First-principles data

GaSe (gallium(II) selenide) [#12], substitutional antimony on the selenium site, Wyck. 4i, x/a = 0.34, y/b = 0, z/c = 0.32 by r²SCAN+rVV10 with HSE06 band edges (remark: further charges may be stable) => zero phonon line (electron capture at charge 0) 1.62 eV, relaxation energy (electron capture at charge 0) 0.31 eV, mean phonon energy (electron capture at charge 0) 19 meV, lower bound on the Huang Rhys factor (electron capture at charge 0) 16.6, classical barrier to nonradiative capture (electron capture at charge 0) 1.40 eV, emission peak if radiative (electron capture at charge 0) 1.31 eV
BaMgSe2O8 [#148], conduction electrons by HSE06+SOC => highest power factor over relaxation time (300 K) 3.0 ×10¹⁰ W/(m K² s), highest power factor over relaxation time (600 K) 8.1 ×10¹⁰ W/(m K² s), highest power factor over relaxation time (900 K) 14 ×10¹⁰ W/(m K² s)
In2O3 (indium(III) oxide) [#194] by LDA => lowest optical phonon at the zone centre (negative if imaginary) 67.41 cm⁻¹
RhCoBiO6 [#149] by HSE06 => sizes of the largest moments within atomic spheres (Rh) 0.67 μB
Mg3TeO6 [R3] by r2SCAN => vibrational free energy (50 K) 76 meV/atom, vibrational free energy (100 K) 76 meV/atom, vibrational free energy (200 K) 70 meV/atom, vibrational free energy (298 K) 59 meV/atom, vibrational free energy (600 K) -12 meV/atom, vibrational free energy (1000 K) -160 meV/atom
Al6Fe5Mn [#65] by r2SCAN => mean Bader basin volume (Mn) 14.8 Å³, mean Bader basin volume (Fe) 16.0 Å³, mean Bader basin volume (Al) 10.1 Å³
SnZnAu2S3Te [#8] by PBEsol (remark: without LO-TO splitting) => top optical phonon 325 cm-1
CsGeVF6 [#1] by r²SCAN+U => energy of formation -2.83 eV/atom
V2MnO4 [#141] by r2SCAN => shear modulus 55 GPa, Young's modulus 150 GPa
Ga6Ba5O14 [#36] by r2SCAN => powder d 0.15 pm/V, largest d with pump and harmonic polarised alike 0.25 pm/V, Miller ratio 0.011 pm/V
TaK3PoSe3 [#160] by r²SCAN+rVV10 => distance to the next valence band 0.00 eV
TaZr2SiC4 [#156] by PBEsol => elastic constant C33 303.3 GPa, elastic constant C44 28.26 GPa, Poisson's ratio (Hill average) 0.365, longitudinal speed of sound in a polycrystal 6.050 km/s, transverse speed of sound in a polycrystal 2.791 km/s, elastic Debye temperature 388.0 K
SnBa4S5 [#79] by r²SCAN+rVV10 => calculated least direct gap with spin-orbit coupling 2.40 eV
BaPt6B4 [P-3m1] by r2SCAN => bulk modulus 178 GPa
ZnCuAgGeTe4 [#82] by r²SCAN+SOC (remark: The undoped crystal's own electrons and holes change the coefficient by 10 μV/K or more up to 10²⁰ per cm³ at 300 K, up to 10²⁰ at 600 K and up to 10²⁰ at 900 K, and the second set's often at heavier doping and lower temperature too. Those values, of which some even have their sign reversed, hang on the overlap, and on giving electrons and holes the same relaxation time. r2SCAN can close a real gap. HSE06 gives these bands a gap of 0.19 eV) => undoped Seebeck coefficient (300 K) -7 μV/K, undoped Seebeck coefficient (600 K) -12 μV/K, undoped Seebeck coefficient (900 K) -8 μV/K
IrCaGe [#14] by r2SCAN => resistivity times mean free path along worst axis 52.7 ×10⁻¹⁶ Ω m²